First-principles data

formula & symmetry & method & cell volume (hexagonal axes, Z = 3) [Å³] \\
\hline
Mg-In-Sn compound Mg6In12Sn & #166 & r2SCAN & 1448 \\